Simulation summary

* Cd3BeSe3Te [No. 156]: PBEsol+D3(BJ) unit cell volume 205.2 Å³, number of formula units Z 1, volume per atom 25.65 Å³